CIn₄Cl₆O (space group R3m) (at 1 GPa) was studied in r²SCAN+D3(BJ)-ATM (remark: doubtful), where its hole mass (harmonic mean over directions) equals 1.137 m_e.